ordered Mg0.75Cd0.25Te (P-4m2, No. 115), free carriers (electrons) by HSE06 + spin-orbit coupling -> peak thermoelectric power factor per relaxation time at 900 K for a thermopower magnitude of 100 μV/K or more 8.3 ×10¹⁰ W/(m K² s)